Formula & Theory & Remark & ion-clamped dielectric constant of the film perpendicular to its plane \\
\hline
AlGaN2(100) [Pmc21]/MoN(11-20) [P63mc] stack & r²SCAN+rVV10 & this method missed its lab check & 4.76 \\
P21/c La2SiO5(010) on Fm-3m Pt(111), which rearranged & r²SCAN+rVV10 & this method missed its lab check & 3.66 \\